Formula; Functional; Remark; Conduction offset (film less substrate) [eV]
CdSe(110) [F-43m] with an AlSb(110) [F-43m] overlayer; HSE; this method missed its lab check; 1.45
ZnS(110) [F-43m] with a BeTe(110) [F-43m] overlayer; r²SCAN+rVV10; this method missed its lab check; 0.88
RbSmO₂(0001) [R-3m] with a PtAs₂(100) [Pa-3] overlayer; r²SCAN+rVV10 with HSE06 band edges; 4f levels left out; -3.92
F-43m ZnSe(110) on F-43m InP(110); r²SCAN+rVV10 with HSE06 band edges; this method missed its lab check; 0.52
BAs(110) [F-43m] with a BeS(110) [F-43m] overlayer; r²SCAN+rVV10; this method missed its lab check; -0.15
CuInS₂(110) [I-42d] with a Si(110) [Fd-3m] overlayer; r²SCAN+rVV10 with HSE06 band edges; this method missed its lab check; 0.35